{"compound": "MoRh2", "space_group": "Immm", "method": "DFT (r2SCAN)", "unit cell volume (Z = 2) [Å³]": 85.49}